DFT results

DFT (r2SCAN) gives Mn4P2Se (Pmmn, #59) a unit cell volume (Z = 2) of 282.1 Å³.
DFT-PBEsol gives InGaSe2 (P-1, #2) a unit cell volume of 205.7 Å³ and a number of formula units Z of 2.
DFT-PBEsol predicts that TiFe2Co5 (I4/mmm, #139) has a unit cell volume (16 atoms) of 178.5 Å³ and a volume per atom of 11.15 Å³.
DFT (r2SCAN) gives Sr2PdSi (Amm2) a unit cell volume of 228.6 Å³, a number of atoms in the cell of 8 and a volume per atom of 28.58 Å³.
DFT-PBEsol predicts that Al2Ga2PSb3 (Amm2) has a unit cell volume of 425.7 Å³, a number of formula units Z of 2 and a volume per atom of 26.61 Å³.
DFT (r2SCAN) predicts that Ru3Si7 (Im-3m, #229) has a unit cell volume of 586.0 Å³ and a number of formula units Z of 4.
DFT-PBEsol gives Y4HfRh5 (P4/mmm, #123) a unit cell volume of 188.8 Å³ and a number of formula units Z of 1.
PET-MAD-S 1.6 (machine-learned potential) gives Al4InP4Sb (I-4, #82) a unit cell volume of 462.0 Å³ and a number of atoms in the cell of 20.
DFT (r2SCAN) predicts that Cu24Al7Bi (Imm2, #44) has a unit cell volume of 799.4 Å³, a number of formula units Z of 2 and a volume per atom of 12.49 Å³.
DFT (r2SCAN) predicts that YTcB2 (Pnma) has a unit cell volume of 202.2 Å³, a number of formula units Z of 4 and a volume per atom of 12.64 Å³.
DFT (r2SCAN) predicts that NiReS4 (Cmmm, #65) has a unit cell volume (12 atoms) of 204.3 Å³.
DFT (r2SCAN) predicts that TaRuSi (P-62m, #189) has a unit cell volume of 131.1 Å³, a number of formula units Z of 3 and a volume per atom of 14.57 Å³.
HSE06+D3 predicts that TaNb2Se6H3 (Cm, #8) has a unit cell volume of 400.0 Å³ and a number of atoms in the cell of 24.
PET-MAD-S 1.6 (machine-learned potential) gives Cu8In (I4/mmm) a unit cell volume of 225.9 Å³ and a number of atoms in the cell of 18.
DFT (r2SCAN) gives Sr2TiPt4Ga3 (P-4m2) a unit cell volume (Z = 1) of 196.6 Å³.
PBE+D3(BJ) gives LuTe (P63/mmc, #194) a unit cell volume of 106.3 Å³ and a number of atoms in the cell of 4.
r²SCAN+U gives Cd3Co3Fe2O12 (Ia-3d) a unit cell volume (Z = 8) of 1842 Å³ and a volume per atom of 11.51 Å³.
DFT (r2SCAN) gives Y2ZnGa3 (P3m1) a unit cell volume of 120.7 Å³ and a number of atoms in the cell of 6.
OFR2 gives δ-U2Ti a unit cell volume of 53.51 Å³, a number of formula units Z of 1 and a volume per atom of 17.84 Å³.
MACE-MPA-0 (machine-learned potential) gives HfNbC2 (Fd-3m, #227) a unit cell volume (64 atoms) of 762.3 Å³.
hybrid DFT (HSE06) gives SrGa2S4 (Fddd, #70) a unit cell volume (224 atoms) of 5340 Å³ and a volume per atom of 23.84 Å³.
r²SCAN+rVV10 gives InGaTe2 (P2/m, #10) a unit cell volume of 273.1 Å³ and a number of formula units Z of 2.
r²SCAN+rVV10 gives Ca2PtInGaAs3 (P3m1, #156) a unit cell volume of 189.1 Å³ and a number of atoms in the cell of 8.
MACE-MPA-0 (machine-learned potential) gives Sc4SnGeO4 (Cmmm, #65) a unit cell volume of 334.9 Å³ and a number of atoms in the cell of 20.